{"formula": "a-SiO2-PbO (43.1 mol% SiO2, balance PbO)", "xc": "r²SCAN+rVV10", "remark": "a learned potential made the glass", "mass density ρm [g/cm^3]": 6.21}
{"formula": "C10H8B2N4F4", "sg": "C2/m, #12", "xc": "r²SCAN+rVV10", "average C Bader charge [e]": 0.29, "average H Bader charge [e]": 0.12, "average B Bader charge [e]": 2.43, "average N Bader charge [e]": -1.31, "average F Bader charge [e]": -0.86}
{"formula": "C7H5KOS", "sg": "C2/c, #15", "xc": "r²SCAN+rVV10", "exfoliation energy [meV/Å²]": 10.8, "per-atom exfoliation energy [meV atom⁻¹]": 8, "ionisation energy I of the free-standing layer [eV]": 4.82, "electron affinity (EA) of a single layer [eV]": 2.16}
{"formula": "C10H6BrN3S", "sg": "P-1, #2", "xc": "r²SCAN+rVV10", "3p orbital population per S atom (occupied states)": 3.7, "occupied S 3p band center relative to the valence band maximum [eV]": -3.96, "4p orbital population per Br atom (occupied states)": 5.0, "occupied Br 4p band center relative to the valence band maximum [eV]": -3.18}
{"formula": "CaPtGeSi", "sg": "Cmcm", "xc": "DFT-r2SCAN", "density of states at the Fermi level [per eV per atom]": 0.35}
{"formula": "SbBO4", "sg": "I4_1/amd, #141", "xc": "DFT-r2SCAN", "average on-site force constant of Sb [N/m]": 488, "average on-site force constant of B [N/m]": 428, "average on-site force constant of O [N/m]": 340}
{"formula": "Rb3YSc2Se6", "sg": "C2/m, #12", "xc": "r²SCAN+rVV10", "a-axis hole effective mass [m_0]": 0.47, "hole effective mass along b [m_0]": 0.48, "out-of-plane hole effective mass (⊥ ab) [m_0]": 4.0}
{"formula": "Rh2CrGa", "sg": "P4/mmm, #123", "xc": "DFT-r2SCAN", "atomic volume [Å3/atom]": 13.7}
{"formula": "La4InSn3", "sg": "Pmm2, #25", "xc": "DFT-r2SCAN", "ρ × λ (worst axis) [×10⁻¹⁶ Ω m²]": 157}
{"formula": "RhCuGa6", "sg": "Cmmm", "xc": "DFT-r2SCAN", "real dielectric function ε1(633 nm)": -11, "ε2 at 633 nm": 19}
{"formula": "Rb2BaCdAs2", "sg": "Pmc2_1, #26", "xc": "r²SCAN+rVV10", "ΔHf [eV/atom]": -0.78}
{"formula": "D1a WNi4", "case": "+1.2% uniaxial deformation along [110]", "xc": "r²SCAN+SOC", "density of states within about 0.2 eV of the Fermi energy [states/eV per atom]": 0.851}
{"formula": "CH3NdO7S", "sg": "P4_1, #76", "xc": "r²SCAN+rVV10", "conduction-band effective mass [m_0]": 6.70}
{"formula": "Ca2V3O8", "sg": "C2/m", "xc": "harmonic phonons (r²SCAN, with PBEsol+U's Born charges)", "lowest zone-centre optical mode frequency calculated with r2SCAN (negative if imaginary) [cm⁻¹]": 146, "r2SCAN maximum zone-center phonon frequency without the nonanalytic correction [cm⁻¹]": 709, "DFT (r2SCAN) frequency of the lowest-lying period-doubling lattice mode (imaginary taken as negative) [cm⁻¹]": 62, "r²SCAN minimum phonon frequency (negative if imaginary, otherwise set to 0) [cm⁻¹]": 0, "phonon cutoff frequency from r2SCAN [cm⁻¹]": 793, "⟨ωph⟩ (r2SCAN) [cm⁻¹]": 369}
{"formula": "two-layer Bi2Se3", "xc": "r²SCAN+rVV10", "perpendicular interlayer spring constant per unit area (k⊥) [GPa/nm]": 39.1, "interlayer sliding stiffness [GPa/nm]": 17.7, "vertical gap between the layers' outermost atomic centres [Å]": 2.809}
{"formula": "Rb6BaCa4Zr3O14", "sg": "C2, #5", "xc": "r²SCAN+U ΔSCF, scaled to measurement", "estimated position of the lowest-energy 4f–5d absorption of trivalent cerium [eV]": 1.97}
{"formula": "B2NP", "sg": "Pmn21", "xc": "SOGGA11", "atomic volume [Å3/atom]": 8.5}
{"formula": "Sc3NiIr", "sg": "Pmmn", "xc": "DFT-r2SCAN", "real dielectric function ε1(633 nm)": 2.0, "ε2 at 633 nm": 19}
{"formula": "Th3OsC3", "sg": "Cmcm, #63", "xc": "DFT-r2SCAN", "atomic volume [Å3/atom]": 18.2}
{"formula": "defect chalcopyrite CdGa2S4", "sg": "I-4, #82", "xc": "DFT-r2SCAN", "average on-site force constant of Cd [N/m]": 95, "average on-site force constant of Ga [N/m]": 185, "average on-site force constant of S [N/m]": 148}
{"formula": "Fe4Ir (121)", "sg": "I4/m, #87", "xc": "DFT-r2SCAN", "E_surf [J/m²]": 2.54}
{"formula": "Zn2SiO4", "sg": "R-3", "xc": "r²SCANh", "calculated band gap [eV]": 4.48, "expt.": "band gap = 5.4 eV (willemite)"}
{"formula": "Hf2VAu", "sg": "P4/mmm, #123", "xc": "DFT-PBEsol", "atomic volume [Å3/atom]": 18.0}
{"formula": "film of rhombohedral ZrCl2(0001) on SiO2(101) [P4_12_12]", "xc": "r²SCAN+rVV10", "W_sep [J/m²]": 0.31, "closest atomic contact across the interface [Å]": 2.72, "interface dipole (ID) [eV]": -2.92}